| crystal | symmetry | functional | remark | result |
|---|---|---|---|---|
| VMoS<sub>3</sub>Se | P3m1 | rVV10 | - | total magnetic moment 0.84 μB per formula unit |
| Fe<sub>6</sub>GaMg intermetallic | P4/mmm | DFT (PBEsol) | another spin order may be lower | total magnetic moment 14.13 μB/formula unit |